MgTaO2N [Cc] / HSE06 / unit cell volume 222.6 Å³ / number of atoms in the cell 20
orthorhombic zinc germanium nitride / PBE / volume of the unit cell (Z = 4) 188.4 Å³
BaSc2Cu9 [R-3m] / r2SCAN / unit cell volume (hexagonal axes) 562.7 Å³ / number of formula units Z 3 / volume per atom 15.63 Å³
MnCa5P4 [Cm, no. 8] / r2SCAN (remark: not the ground state) / volume of the conventional unit cell 485.9 Å³ / number of formula units Z 2
Al6TaHf [P4/mmm, no. 123] / r2SCAN / unit-cell volume 130.5 Å³ / number of formula units Z 1
Sn2Pd3Ag3 [R3m, no. 160] / MACE-MPA-0 (machine-learned potential) / volume of the unit cell (hexagonal axes, Z = 3) 426.4 Å³
Zn8SeS6O [F-43m, no. 216] / MACE-MPA-0 (machine-learned potential) / conventional cell volume 1246 Å³ / number of atoms in the cell 64
V2Mn3Al [P4/mmm] / PET-OMat-S (machine-learned potential) / cell volume (Z = 1) 73.21 Å³
MnFe2Ni9 [Cmmm] / PBE / volume of the unit cell (24 atoms) 269.1 Å³ / volume per atom 11.21 Å³
Fe9PrSi4 [I4/mcm, no. 140] / PBE / volume of the unit cell 706.2 Å³ / number of formula units Z 4
MoW3S8 [P-6m2, no. 187] / rev-vdW-DF2 / conventional cell volume 215.4 Å³ / number of formula units Z 1
Pt4RhNb [Cmmm, no. 65] / r2SCAN / cell volume V (12 atoms) 183.4 Å³
Pd3WMo2Hf6 [Cmmm, no. 65] / PBEsol (remark: doubtful: it relaxed to a cell whose proportions differ from the given one's by over 8%) / cell volume V (24 atoms) 424.4 Å³
CuNb2 [P63/mmc, no. 194] / PET-OMat-S (machine-learned potential) / volume of the conventional unit cell 97.79 Å³ / number of formula units Z 2
ScZn2Mg6LiO10 [C2/m, no. 12] / r2SCAN / conventional cell volume (Z = 4) 758.4 Å³ / volume per atom 9.480 Å³
Al4Y [Imma, no. 74] / r2SCAN / volume of the unit cell (Z = 4) 377.0 Å³ / volume per atom 18.85 Å³
AlInS3 [R-3, no. 148] / PBE / unit cell volume (hexagonal axes) 602.8 Å³ / number of formula units Z 6
Pd2Ca3Si2 [Pbcm, no. 57] / r2SCAN / volume of the unit cell (Z = 4) 603.7 Å³
PdHf [P21/m, no. 11] / SOGGA / volume of the unit cell (4 atoms) 71.35 Å³ / volume per atom 17.84 Å³
NaMgVO4 [Pc] / r2SCAN / volume of the unit cell (14 atoms) 215.9 Å³
Re2MnO6 [P-31m, no. 162] / r2SCAN / unit cell volume 88.74 Å³ / number of atoms in the cell 9
rock-salt tin monosulfide [Fm-3m, no. 225] / r2SCAN / conventional cell volume (Z = 4) 196.4 Å³
K2BaW2O8 [R-3m] / WC / unit cell volume (hexagonal axes) 657.5 Å³ / number of atoms in the cell 39
D019 Zr3Al / SG4 / conventional cell volume (8 atoms) 163.8 Å³
Mo2GeSi [Fm-3m, no. 225] / SevenNet-0 (machine-learned potential) / unit cell volume 237.3 Å³ / number of formula units Z 4
MoSiC2 [R3m, no. 160] / PBE / cell volume (hexagonal axes, 12 atoms) 140.7 Å³ / volume per atom 11.72 Å³
BaCuScSe3 [C2/m] / HSEsol / volume of the unit cell 576.7 Å³ / number of atoms in the cell 24
Zn2SiSe4 [I-42m, no. 121] / r²SCAN+rVV10 / conventional cell volume (Z = 2) 328.9 Å³ / volume per atom 23.49 Å³
TlRh3 [Pm-3m, no. 221] / r2SCAN / cell volume (Z = 1) 62.16 Å³ / volume per atom 15.54 Å³
Rh4MoTi5 [P4/mmm, no. 123] / HSE06 / unit cell volume 147.9 Å³ / number of atoms in the cell 10 / volume per atom 14.79 Å³
Li6Co2OF11 [P1] / r²SCAN+U / conventional cell volume (20 atoms) 200.2 Å³
GeO2 (germanium dioxide) [Ima2, no. 46] / PET-OMAD-S (machine-learned potential) / cell volume V (Z = 8) 461.9 Å³ / volume per atom 19.25 Å³